With r²SCAN, we obtain for FeTe2 (iron ditelluride) (space group C2/m) a mean atoms-in-molecules (AIM) basin volume for Fe of 13.1 Å3 and a mean atoms-in-molecules (AIM) basin volume for Te of 31.5 Å3.
With r²SCAN, we obtain for AlMg3Zn (space group C2/m) an elastic stiffness constant C55 of 24.2 GPa, an elastic stiffness constant C66 of 29.2 GPa, an elastic stiffness constant C15 of -4.6 GPa and an elastic stiffness constant C25 of -2.9 GPa.
Calculations on IrLa6Pt2Ru (space group R3) with r²SCAN yield an electronic density of states at the Fermi level N(EF) of 0.67 per eV per atom.
With r2SCAN+rVV10, we obtain for Ba2Cs3PaTe6 (space group C2/m) an average QTAIM charge of Cs of 0.76 e, an average QTAIM charge of Ba of 1.40 e, an average QTAIM charge of Pa of 1.97 e and an average QTAIM charge of Te of -1.18 e.
With r2SCAN+U, we obtain for AlFeO5P (space group P21/c) a number of electrons in occupied 3d states per Fe atom of 6.2, a mean energy of the filled iron 3d states measured from the valence band edge of -3.26 eV, a number of electrons in occupied 3p states per Al atom of 0.7, a mean energy of the filled aluminum 3p states measured from the valence band edge of -5.79 eV, a number of electrons in occupied 3p states per P atom of 1.0 and a mean energy of the filled phosphorus 3p states measured from the valence band edge of -7.12 eV.
Calculations on Ag3CdCl8Na3 (space group R-3m) with r²SCAN yield an average QTAIM charge of Na of 0.88 e, an average QTAIM charge of Ag of 0.62 e, an average QTAIM charge of Cd of 1.21 e and an average QTAIM charge of Cl of -0.72 e.
With r2SCAN+rVV10, we obtain for K4P2PdS8 (space group P-1) an electron effective mass of 2.90 m₀.
With SevenNet-l3i5 (machine-learned potential), we obtain for Rb2AgAlBr6 (space group Fm-3m) an enthalpy of formation of -1.3 eV per atom.